Simulation summary

Calculations on a Ba-site vacancy in NaBa3TaO6 (space group R-3c, No. 167) with r2SCAN with HSE06 band edges yield an emission linewidth at 300 K for electron capture by the -1 charge state of 0.67 eV. With r2SCAN with HSE06 band edges, we obtain for Si replacing B in Li4Ca(BO3)2 (space group Pnnm, No. 58) an emission bandwidth at 300 K for hole capture by a center of charge 0 of 0.88 eV. With r2SCAN with HSE06 band edges, we obtain for Fe replacing Zr in tetragonal ZrO2 (remark: further charges may be stable) an emission bandwidth at 300 K for hole capture by a center of charge -2 of 0.60 eV. With r2SCAN+rVV10 with HSE06 band edges, we obtain for F replacing Se in MoSeS (space group P-3m1, No. 164) an emission linewidth at 300 K for electron capture by the +1 charge state of 0.30 eV. Calculations on N on O's site in Sr2InTaO6 (space group P21/c) (site 4e at 0.26 0.71 0.04) with r2SCAN with HSE06 band edges yield an emission linewidth at 300 K for electron capture by the 0 charge state of 0.68 eV. With HSE06 hybrid DFT, we obtain for Rh replacing Zn in ZnInGaO4 (space group R3m, No. 160) (remark: further charges may be stable) an emission linewidth at 300 K for electron capture by the +2 charge state of 0.71 eV. With r2SCAN with HSE06 band edges, we obtain for a S antisite on the Zn site in Y2ZnS4 (space group Pnma, No. 62) an emission linewidth at 300 K for electron capture by the -1 charge state of 0.47 eV. Calculations on F replacing Se in ordered MgTe0.25Se0.75 (space group R3m, No. 160) (site 3a at 0 0 0.81) with r2SCAN+rVV10 with HSE06 band edges yield an emission bandwidth at 300 K for hole capture by a center of charge 0 of 0.58 eV. Calculations on K replacing Ba in BaAl(BO3)F2 (space group P-62c, No. 190) with r2SCAN with HSE06 band edges (remark: further charges may be stable) yield an emission linewidth at 300 K for electron capture by the 0 charge state of 0.93 eV. Calculations on an Al-site vacancy in Al2O3 (space group Pna2_1, No. 33) (site 4a at 0.18 0.35 0.2) with r2SCAN with HSE06 band edges yield an emission linewidth at 300 K for electron capture by the -2 charge state of 0.84 eV. Calculations on a Ca-site vacancy in ordered Sr0.5Ca0.5CO3 (space group Pmc2_1, No. 26) with r2SCAN with HSE06 band edges (remark: further charges may be stable) yield an emission linewidth at 300 K for electron capture by the -1 charge state of 0.76 eV. With r2SCAN+rVV10 with HSE06 band edges, we obtain for Pr on Na's site in antifluorite Na2Se (space group Fm-3m) (remark: further charges may be stable) an emission bandwidth at 300 K for hole capture by a center of charge +1 of 0.36 eV.